ScAgSi (P-62m) was studied in PBEsol, where its density of states within about 0.2 eV of the Fermi level equals 0.206 states/eV per atom. Within PBEsol, GeSbAs2 (Cm) is found to have a density of states within about 0.2 eV of the Fermi level of 0.385 states/eV per atom, a mean Fermi velocity of 8.473 10⁵ m/s, a Drude plasma energy (mean over directions) of 6.673 eV and a resistivity times mean free path, ρλ (mean over directions) of 12.02 10⁻¹⁶ Ω m². Within AM05, YPt2Pb (P6_3/mmc) is found to have a density of states within about 0.2 eV of the Fermi level of 0.516 states/eV per atom. Within OFR2, rock-salt ZrN (Fm-3m) (+0.8% biaxial strain in the (110) plane) is found to have a density of states within about 0.2 eV of the Fermi level of 0.335 states/eV per atom, a mean Fermi velocity of 10.04 10⁵ m/s, an energy relative to the unstrained cell of 2.078 meV/atom and a mean in-plane stress, positive in tension of 3.847 GPa. Within r²SCAN, Mg2NiAg (Fm-3m) (with the lattice vectors of Mg2PtAg) is found to have a density of states within about 0.2 eV of the Fermi level of 0.435 states/eV per atom, a mean Fermi velocity of 7.929 10⁵ m/s and a largest spin moment on one atom of 0.000 μB. Hf2VSe4Te2 (P3m1) was studied in PBEsol+SOC, where its density of states within about 0.2 eV of the Fermi level equals 0.411 states/eV per atom, its largest spin moment on one atom equals 1.371 μB and its largest orbital moment on one atom, in size equals 0.029 μB. Pt2Ge (P6_3/mmc) (with the lattice vectors of Ni2Ge) was studied in r²SCAN, where its density of states within about 0.2 eV of the Fermi level equals 0.352 states/eV per atom. Within PBEsol, HfNbW2Si2 (Amm2) is found to have a density of states within about 0.2 eV of the Fermi level of 0.422 states/eV per atom.